r²SCAN run on Pr₂Co₁₅Al₂ (R3̄m) finished: net magnetisation without the 4f contribution = 23.59 μB per formula unit, magnetic polarization J with 4f moments omitted = 1.09 T, percentage spin polarisation at EF without 4f moments = -47
r²SCAN run on PrCr₂Al₂₀ (Fd3̄m) finished: net magnetisation without the 4f contribution = 3.25 μB per formula unit, magnetic polarization J with 4f moments omitted = 0.10 T, percentage spin polarisation at EF without 4f moments = 2
r²SCAN run on Ca₂ErRuO₆ (P2₁/c) finished: net magnetisation without the 4f contribution = 0.00 μB per formula unit